{"formula": "V2Pd3", "sg": "#139", "xc": "DFT (PBEsol)", "electronic DOS in a window of about ±0.2 eV centered on the Fermi energy [states/eV per atom]": 0.948, "modulus of rigidity (Hill average) [GPa]": 94.07, "Young's modulus E in the Hill approximation [GPa]": 246.4, "elastic modulus C11 [GPa]": 400.1, "elastic modulus C12 [GPa]": 80.39, "elastic modulus C13 [GPa]": 164.0}
{"formula": "InZr3Te6", "sg": "#11", "xc": "r2SCAN+rVV10", "ΔE_f [eV per atom]": -0.88}
{"formula": "Ba3ScTa2O9", "sg": "#164", "xc": "r2SCAN meta-GGA", "reflectivity (450 nm) [%]": 9, "reflectivity (550 nm) [%]": 6, "reflectivity (633 nm) [%]": 5, "reflectivity (650 nm) [%]": 5}
{"formula": "Mg5PdZn2", "sg": "#140", "xc": "r2SCAN meta-GGA", "free-carrier plasma frequency [eV]": 5.49, "RMS Fermi velocity [×10⁵ m/s]": 7.93, "ρ_0λ product [×10⁻¹⁶ Ω m²]": 14.0, "minimum plasma frequency [eV]": 5.46, "Drude plasma energy (maximum over directions) [eV]": 5.55, "best-axis ρλ [×10⁻¹⁶ Ω m²]": 13.8}